Simulation summary

r2SCAN+U and HSE06 predicts that Ba3CaMo2O9 (C2) (remark: signs depend on the cell's orientation) has a piezoelectric strain constant d14 of -1.8 pC/N, a piezoelectric strain constant d16 of -6.3 pC/N, a piezoelectric strain constant d21 of -2.9 pC/N, a piezoelectric strain constant d22 of 0.0 pC/N, a piezoelectric strain constant d23 of -4.8 pC/N and a piezoelectric strain constant d25 of -0.4 pC/N.
r²SCAN predicts that CdZn4Se5 (R3m) (remark: signs depend on the cell's orientation) has a piezoelectric strain constant d15 of -1.6 pC/N, a piezoelectric strain constant d22 of -0.2 pC/N, a piezoelectric strain constant d31 of -0.3 pC/N and a piezoelectric strain constant d33 of 0.5 pC/N.
r²SCAN predicts that SrGe3S4 (Pm) (remark: signs depend on the cell's orientation) has a piezoelectric strain constant d31 of -20.2 pC/N, a piezoelectric strain constant d32 of 17.0 pC/N, a piezoelectric strain constant d33 of 5.6 pC/N and a piezoelectric strain constant d35 of 8.5 pC/N.
r²SCAN gives Ba3B6O11(OH)2 (Pc) (remark: signs depend on the cell's orientation) a piezoelectric strain constant d11 of 0.0 pC/N, a piezoelectric strain constant d12 of -2.0 pC/N, a piezoelectric strain constant d13 of 0.6 pC/N, a piezoelectric strain constant d15 of 6.4 pC/N, a piezoelectric strain constant d24 of 2.5 pC/N and a piezoelectric strain constant d26 of -1.1 pC/N.
r2SCAN+U and HSE06 gives Sr4V4O11 (Pm) (remark: signs depend on the cell's orientation) a piezoelectric strain constant d31 of -4.1 pC/N, a piezoelectric strain constant d32 of 1.7 pC/N, a piezoelectric strain constant d33 of 0.8 pC/N and a piezoelectric strain constant d35 of -3.0 pC/N.
r2SCAN+rVV10 and r2SCAN gives CuGa3As2Te2 (P-4m2) (remark: signs depend on the cell's orientation) a piezoelectric strain constant d15 of -3.6 pC/N and a piezoelectric strain constant d31 of -1.6 pC/N.
r²SCAN gives YBO2Te (Cmc2_1) (remark: signs depend on the cell's orientation) a piezoelectric strain constant d15 of 0.1 pC/N, a piezoelectric strain constant d24 of 0.8 pC/N, a piezoelectric strain constant d31 of 0.4 pC/N, a piezoelectric strain constant d32 of -0.8 pC/N and a piezoelectric strain constant d33 of -0.3 pC/N.
r2SCAN+rVV10 and PBEsol+U predicts that ZnMnGa4Se8 (C2) (remark: signs depend on the cell's orientation) has a piezoelectric strain constant d14 of 0.6 pC/N, a piezoelectric strain constant d16 of 1.9 pC/N, a piezoelectric strain constant d21 of 1.7 pC/N, a piezoelectric strain constant d22 of 0.0 pC/N, a piezoelectric strain constant d23 of -1.7 pC/N and a piezoelectric strain constant d25 of -0.2 pC/N.
When CuCl (F-43m) is measured, the piezoelectric coefficient d14 is 27.2 pC/N (zincblende). r²SCAN gives zinc-blende CuCl (F-43m) (remark: signs depend on the cell's orientation) a piezoelectric strain constant d14 of 35.5 pC/N.
r2SCAN+U and HSE06 predicts that BaFe2F8 (C2) (remark: signs depend on the cell's orientation) has a piezoelectric strain constant d14 of -10.8 pC/N, a piezoelectric strain constant d16 of -6.3 pC/N, a piezoelectric strain constant d21 of 0.0 pC/N, a piezoelectric strain constant d22 of 3.0 pC/N, a piezoelectric strain constant d23 of -1.5 pC/N and a piezoelectric strain constant d25 of 1.1 pC/N.
r2SCAN+rVV10 and r2SCAN predicts that Ge3TeSe2 (P3m1) (remark: signs depend on the cell's orientation) has a piezoelectric strain constant d15 of 147 pC/N, a piezoelectric strain constant d22 of 56.0 pC/N, a piezoelectric strain constant d31 of -14.7 pC/N and a piezoelectric strain constant d33 of 76.2 pC/N.
r2SCAN+U and HSE06 gives MgFeV(P2O7)2 (P1) (remark: signs depend on the cell's orientation) a piezoelectric strain constant d31 of 1.8 pC/N, a piezoelectric strain constant d32 of 0.3 pC/N, a piezoelectric strain constant d33 of 0.1 pC/N, a piezoelectric strain constant d34 of -1.4 pC/N, a piezoelectric strain constant d35 of 1.3 pC/N and a piezoelectric strain constant d36 of 1.2 pC/N.